DFT results

compound; space group; functional; conventional cell volume (48 atoms) [Å³]; volume per atom [Å³]
Na2B5C2N3; C2221; r²SCAN; 522.7; 10.89